r²SCAN gives SnO₂ (space group I4/m, tetragonal) (temperature: 300) a relative weight of four-phonon processes in the scattering of heat-conducting phonons at 300 K (r2SCAN Boltzmann transport) of 4 % and a phonon mean free path at 50% cumulative lattice thermal conductivity at 300 K (BTE, r2SCAN) of 115.1 nm.

r2SCAN+rVV10 predicts that Cs₃K₂ThP₃ (space group C2/m, monoclinic) (temperature: 300) has a relative weight of four-phonon processes in the scattering of heat-conducting phonons at 300 K (r2SCAN Boltzmann transport) of 21 % and a phonon mean free path at 50% cumulative lattice thermal conductivity at 300 K (BTE, r2SCAN) of 10.3 nm.